First-principles data

## Zn<sub>4</sub>MgSe<sub>2</sub>Te<sub>3</sub> (No. 160)
HSE12 results
volume of the unit cell (hexagonal axes): 820.1 Å³
number of formula units Z: 3
volume per atom: 27.34 Å³

## Fe<sub>5</sub>Ti<sub>3</sub> (No. 123)
r²SCAN results
cell volume (8 atoms): 105.3 Å³
volume per atom: 13.16 Å³

## Ru<sub>4</sub>Ba<sub>11</sub>KH<sub>24</sub>O<sub>3</sub>F (No. 6)
r²SCAN results
conventional cell volume (44 atoms): 643.7 Å³

## Cs2PbCl6 (P-3m1)
r2SCAN+rVV10 results
unit cell volume: 276.4 Å³
number of formula units Z: 1

## Ag<sub>2</sub>ScAu (No. 225)
GGA-PBE results
cell volume (Z = 4): 296.5 Å³
volume per atom: 18.53 Å³

## AlBCSe (No. 156)
r2SCAN+rVV10 results
volume of the conventional unit cell (Z = 1): 50.16 Å³
volume per atom: 12.54 Å³

## cadmoselite (CdSe)
r2SCAN+D4 results
unit cell volume (Z = 2): 114.4 Å³

## Ti2TcRh (Fm-3m)
r²SCAN results
cell volume V (Z = 4): 234.2 Å³
volume per atom: 14.64 Å³